crystal, space group, method, remark, formation energy [eV per atom]
MnNiZn2, Fm-3m, r2SCAN, -, -0.18
rhombohedral Br6GePbTl2, "R3, rhombohedral", BLYP, -, -1.01
MgAl4As4Se, R3m, optB88-vdW, doubtful: it includes the strain energy of another functional's geometry, -0.71
tetragonal intermetallic Sc6RhAg, "I4/mmm, tetragonal", r2SCAN, -, -0.28